At the DFT-r2SCAN level, ZnBa₂Si₃ in No. 191 shows a net magnetic moment of 0.00 μB per formula unit. According to PBEsol+SOC, plutonium monosulfide in No. 221 (remark: another spin order may be lower) has a magnetic moment per formula unit of 5.41 μB. According to DFT-r2SCAN, Pt₉Ni₅Co₄ in No. 65 has a magnetic moment of 15.77 μB per formula unit. At the DFT-r2SCAN level, Zr₃Sr₄N₅ in No. 166 shows a net moment of 0.00 μB/formula unit. According to DFT-r2SCAN, Al₃Na₇O₈ in No. 2 has a total spin moment of 0.00 μB/formula unit. According to r²SCAN+U, LaMnCrO6 in P-31c has a magnetic moment per formula unit of 4.00 μB. According to r²SCAN+U, SmCrO3 in Pnma (remark: 4f moments left out) has a total spin moment of 0.00 μB per formula unit. At the DFT-PBEsol level, Zr₅CeC₄N₂ in No. 11 shows a total spin moment per formula unit of 0.00 μB. According to DFT-PBE, Ti5Ge3 in P63/mcm has a magnetic moment of 0.00 μB per formula unit. According to DFT-r2SCAN, GaPd₃Sc₂ in No. 164 has a magnetic moment of 0.00 μB per formula unit. According to r²SCAN+U+rVV10, Mn₅Na₂K₃O₁₀ in No. 59 has a total magnetization per formula unit of 0.00 μB. At the DFT-r2SCAN level, In₃Li₃Rb₂O₇ in No. 157 shows a net magnetic moment of 0.00 μB/formula unit. According to DFT-r2SCAN, Na4Li2O in P-3m1 has a M_tot of 0.00 μB per formula unit. At the r²SCAN+rVV10 level, Ir₂N in No. 194 shows a magnetic moment of 0.00 μB per formula unit. According to r²SCAN+rVV10, Cd₃Cu₇Ni₅Sc₃ in No. 186 has a M_tot of 0.00 μB per formula unit. According to DFT-r2SCAN, silicon mononitride in No. 164 has a M_tot of 0.00 μB per formula unit. At the r²SCAN+U level, UInNa₂Cl₈ in No. 10 shows a net moment of 3.0 μB/formula unit. At the r²SCAN+rVV10 level, chromyl fluoride in No. 113 shows a net moment per formula unit of 0.00 μB. According to DFT-r2SCAN, Ru2Cu3 in Immm (remark: the magnetic order is undecided) has a magnetic moment per formula unit of 2.09 μB. According to DFT-r2SCAN, La₃₂SbN₃₁ in No. 221 has a total spin moment of 0.00 μB/formula unit. At the DFT-r2SCAN level, PdCr2Te4 in Fd-3m shows a total spin moment per formula unit of 5.56 μB. At the RPBE level, MnCdO₃ in No. 140 shows a magnetic moment of 0.00 μB per formula unit. According to DFT-PBE, IrLa in No. 225 has a total magnetization per formula unit of 0.00 μB. At the DFT-HSE06 level, Ni₅V in No. 123 (remark: another spin order may be lower) shows a total spin moment per formula unit of 3.72 μB. According to DFT-r2SCAN, AgAsS2 in Cc has a total spin moment of 0.00 μB/formula unit. At the DFT-r2SCAN level, BiSr₂ in No. 139 shows a magnetic moment of 0.00 μB/formula unit. At the DFT (LDA) level, HfCoPdIn in F-43m (remark: doubtful; another spin order may be lower) shows a magnetic moment of 0.57 μB per formula unit. At the r²SCAN+U level, Cu₅Se₄O₁₂Cl₂ in No. 14 shows a magnetic moment of 0.00 μB per formula unit. At the TASK level, Ru₂MgBaO₈ in No. 82 (remark: another spin order may be lower) shows a net magnetic moment of 2.00 μB/formula unit. At the DFT-r2SCAN level, GaMn₆V₅ in No. 71 shows a net moment per formula unit of 4.40 μB. According to WC, ZrFe₂SrO₆ in No. 123 (remark: another spin order may be lower) has a magnetic moment of 4.58 μB/formula unit. At the r²SCAN+rVV10 level, YbGeTe₂ in No. 227 shows a total magnetic moment per formula unit of 0.00 μB.